Mn2FeSi (Pmmm) by r²SCAN → maximum spin moment within an atomic sphere 3.09 μ_B
monoclinic rubidium copper mercury bromide Rb2CuHgBr6 (P21/c, no. 14) by r2SCAN+U+rVV10 → maximum spin moment within an atomic sphere 0.43 μ_B, total energy of the lowest non-AM ordering minus that of the lowest AM ordering -9.5 meV per magnetic atom
FeSO4·2H2O (Pccn) by r2SCAN+U → maximum spin moment within an atomic sphere 3.49 μ_B, average spin splitting in the highest 1 eV of occupied states 0.002 eV, average spin splitting within 1 eV above the conduction band minimum 0.003 eV, total energy of the lowest non-AM ordering minus that of the lowest AM ordering 0.1 meV per magnetic atom
orthorhombic manganese nickel rhodium phosphide Mn3Ni2RhP3 (Amm2, no. 38) by r²SCAN → maximum spin moment within an atomic sphere 3.61 μ_B
tetragonal iron aluminum selenide FeAl2Se4 (I-4, no. 82) by r²SCAN → maximum spin moment within an atomic sphere 3.37 μ_B